Computed values

1. orthorhombic TlAgS2 (Pmc2_1, No. 26): HSE06 formation enthalpy -0.22 eV atom⁻¹
2. Cr3Si-type Ti3Pt: LDA formation enthalpy -0.71 eV atom⁻¹
3. orthorhombic CsTaS3 (Cmc2_1, No. 36): PBE formation enthalpy -1.18 eV atom⁻¹
4. fluorite-type strontium dichloride (Fm-3m, No. 225): LDA formation enthalpy -2.73 eV atom⁻¹; vs experiment: formation enthalpy = -2.86 eV/atom (298 K)
5. trigonal Ti2MoN3 (P-3m1, No. 164): LDA (remark: doubtful: it includes the strain energy of another functional's geometry) formation enthalpy -1.70 eV atom⁻¹
6. cubic Fe4HgBi12 (Im-3, No. 204): PBE formation enthalpy 0.20 eV atom⁻¹
7. KAsP2O8 (C2/m): r2SCAN formation enthalpy -2.05 eV atom⁻¹
8. cubic Li2MgGa (Fm-3m, No. 225): r2SCAN formation enthalpy -0.21 eV atom⁻¹